First-principles data

Task: estimate the r2SCAN result for SrZn2GaSn in I4mm.
Answer: mean Sr Bader volume 19.7 Å3, mean Zn Bader volume 18.8 Å3, mean Ga Bader volume 22.4 Å3 and mean Sn Bader volume 31.1 Å3